DFT results

| Crystal | Symmetry | Method | Result |
|---|---|---|---|
| orthorhombic SnHfS4 | Pmc2_1 | PET-OMAD-S+D3(BJ) (machine-learned potential) | unit-cell volume 252.3 Å³; number of atoms in the cell 12 |
| orthorhombic Sn4SrSe4S | Immm | PET-OMat-S (machine-learned potential) | conventional cell volume 560.8 Å³; number of atoms in the cell 20 |
| LaSn5 | Immm | r2SCAN+rVV10 | unit cell volume (12 atoms) 335.0 Å³ |
| orthorhombic MoInScO6 | Pnc2 | r2SCAN | volume of the conventional unit cell 424.4 Å³; number of atoms in the cell 36; volume per atom 11.79 Å³ |
| LuZnFeO4 | R3m | r2SCAN+U | unit cell volume (hexagonal axes, 21 atoms) 255.2 Å³ |
| orthorhombic GaIn2As2Sb | Imm2 | SevenNet-0 (machine-learned potential) | cell volume 356.3 Å³; number of formula units Z 2; volume per atom 29.70 Å³ |
| tetragonal Sr10Si6F | I-42m | r2SCAN | unit-cell volume 1024 Å³; number of atoms in the cell 34 |
| hexagonal NbSiC2 | P6_3mc | PET-OMAD-S (machine-learned potential) | cell volume V 194.9 Å³; number of atoms in the cell 16; volume per atom 12.18 Å³ |
| Ba3NiSb2O9 | P63mc | HSEsol | conventional cell volume 404.1 Å³; number of formula units Z 2 |
| hexagonal MoWSe4 | P-6m2 | rVV10 | conventional cell volume 128.1 Å³; number of atoms in the cell 6 |
| rhombohedral TcKCl6 | R-3m | r2SCAN | volume of the conventional unit cell (hexagonal axes) 622.8 Å³; number of formula units Z 3 |
| rhombohedral InRh2Ba | R-3m | PET-OMAD-S (machine-learned potential) | volume of the unit cell (hexagonal axes, Z = 3) 301.8 Å³ |
| orthorhombic CoIr2Ta | Amm2 | r2SCAN | volume of the unit cell (Z = 4) 223.1 Å³ |
| cubic Sc4ZnMgO8 | F-43m | r2SCAN | volume of the conventional unit cell 671.3 Å³; number of formula units Z 4 |
| Ba3Cu2O5 | Immm | r2SCAN | volume of the conventional unit cell (20 atoms) 324.9 Å³ |
| PaTcH5 | Immm | r2SCAN | cell volume 117.7 Å³; number of atoms in the cell 14 |